Computed values

When NaTlMgI4 (P21/m) is calculated with r²SCAN+rVV10, the shortest Mg–I bond length is 2.70 Å, the shortest Na–I bond length is 3.17 Å and the shortest Tl–I bond length is 3.42 Å.
When D03 Fe3Ga (Fm-3m) is calculated with r²SCAN, the μ_0M_s is 1.84 T and the spin polarisation P(E_F) is -72 %.
We ran r²SCAN on Sc2TiO5 (Cmcm) and found that its density is 3.62 g/cm³ and its cohesive energy of the solid is 7.02 eV per atom.
We ran r²SCAN+U on CoFe(PO4)2 (P21/m) and found that its elastic constant C44 is 56.9 GPa, its elastic constant C55 is 51.5 GPa, its elastic constant C66 is 45.3 GPa, its elastic constant C15 is -4.8 GPa, its elastic constant C25 is -1.3 GPa and its elastic constant C35 is -5.6 GPa.
We ran r²SCAN on the (01-18) surface of RbY3S4 (R-3m) and found that its workfunction is 2.12 eV.
When La4B2CI5 (C2/m) is calculated with r²SCAN+rVV10, the La 5d partial density of states at the Fermi level per eV per La atom is 0.24, the La 4f partial density of states at the Fermi level per eV per La atom is 0.029, the B 2p partial density of states at the Fermi level per eV per B atom is 0.042, the C 2p partial density of states at the Fermi level per eV per C atom is 0.025 and the I 5p partial density of states at the Fermi level per eV per I atom is 0.018.
When FeCoPdPt (I-4m2) is calculated with r²SCAN, the compression modulus is 200 GPa.
When Ag2As3 (C2/m) is calculated with r²SCAN+SOC (remark: The undoped crystal's own electrons and holes change the coefficient by 10 μV/K or more up to 10¹⁹ per cm³ at 600 K and up to 10²⁰ at 900 K, and the second set's often at heavier doping and lower temperature too. Those values, of which some even have their sign reversed, hang on the gap, and on giving electrons and holes the same relaxation time. r2SCAN usually makes a gap too narrow. HSE06 gives these bands a gap of 0.75 eV), the lowest principal conductivity over scattering time at 300 K without doping is 0.00060 ×10¹⁸ per Ω m s, the lowest principal conductivity over scattering time at 600 K without doping is 0.10 ×10¹⁸ per Ω m s and the lowest principal conductivity over scattering time at 900 K without doping is 0.77 ×10¹⁸ per Ω m s.
We ran r²SCAN with HSE06 band edges on the scandium self-interstitial (Sc(i)) in magnesium scandium sulfide thiospinel (Δμ at the growth limit of lowest defect ΔH_f) (remark: further charges may be stable) and found that its midgap formation energy is -0.26 eV.
When the germanium–tin complex (Ge(Si)–Sn(Si)) in silicon is calculated with r²SCAN, the E_rel (lowest found at r = 3.85 Å, q = 0, zero at the nearest pair) is 0.03 eV, the E_rel (lowest found at r = 4.52 Å, q = 0, zero at the nearest pair) is 0.01 eV and the E_rel (lowest found at r = 5.45 Å, q = 0, zero at the nearest pair) is 0.01 eV.
When Ag6BrF7 (R3) is calculated with r²SCAN, the ⟨V_Bader⟩(Ag) is 17.8 Å^3, the ⟨V_Bader⟩(Br) is 22.0 Å^3 and the ⟨V_Bader⟩(F) is 13.4 Å^3.
We ran GGA-PBEsol on Ca2Ni3Sn (R-3m) and found that its lowest optical-branch frequency at the BZ center (negative for an imaginary mode) is 53.56 cm-1, its phonon-induced electrical resistivity parallel to the basal plane at 300 K is 34.64 μΩ cm, its phonon-limited electrical resistivity ρ_c at 300 K is 14.13 μΩ cm, its electron-phonon mass enhancement parameter λ is 0.316 and its electron mean free path λ (300 K) is 6.076 nm.
When Mg2Zn3Se4Te (R3m) is calculated with r²SCAN (remark: doubtful), the c-axis phonon thermal conductivity κ_ph at T = 300 K is 5.030 W/(m K).
When Ca2CdZnS4 (I-42m) is calculated with r²SCAN, averaged at 300 K, over all directions, the mean hole effective mass m_h* is 2.50 mₑ.
We ran r²SCAN on Np2Ir3Zn (R-3m) and found that its μ_0M_s is 0.79 T and its spin polarisation P(E_F) is 44 %.
We ran vdW-DF2 on Ga7AlS8 (P3m1) and found that its electron band mass is 0.19 mₑ.
We ran r²SCAN+rVV10 on CsAg2NbCl8 (P-1) and found that its electron band mass is 1.80 mₑ.
We ran r²SCAN on Sc2AuAl3 (R-3m) and found that its formation energy per atom is -0.66 eV per atom.
We ran LDA on Co4PtNi (P6/mmm) (remark: doubtful) and found that its magnetocrystalline anisotropy energy (MAE, easy axis positive) is -0.509 meV per atom and its K_u is -7.367 MJ/m³.
When HfTiIr6 (P4/mmm) is calculated with r²SCAN, the mean Bader effective charge Q_B of Hf is 1.89 e, the mean Bader effective charge Q_B of Ti is 1.64 e and the mean Bader effective charge Q_B of Ir is -0.59 e.
When Sn on Sb's site in ScSbTe3 (Pnma) (in the growth that favours it most) is calculated with r²SCAN+rVV10 with HSE06 band edges, the formation energy in the 0 charge state with the Fermi level at the valence band maximum is 0.47 eV and the formation energy in the -1 charge state with the Fermi level at the valence band maximum is 0.48 eV.
When IrAgZn2 (P4/mmm) is calculated with r²SCAN, the interband imaginary permittivity ε″ at 0.5 eV is 23, the interband imaginary permittivity ε″ at 0.75 eV is 17, the interband imaginary permittivity ε″ at 1 eV is 12, the interband imaginary permittivity ε″ at 1.25 eV is 12, the interband imaginary permittivity ε″ at 1.5 eV is 11 and the interband imaginary permittivity ε″ at 2 eV is 10.
We ran r²SCAN on Y6ZnSi2S14 (P3) and found that its electron Fröhlich parameter α_e is 1.65, its electron polaron stabilization energy is 59 meV, its polaron mass for electrons is 1.0 mₑ and its averaged LO-phonon energy E_LO is 35 meV.
When I4/mmm In(101) on Fm-3m PbSe(111) is calculated with r²SCAN+rVV10 (remark: this method failed a lab check: work of separation), the work per unit area to separate the interface into two free surfaces is 0.53 J/m2.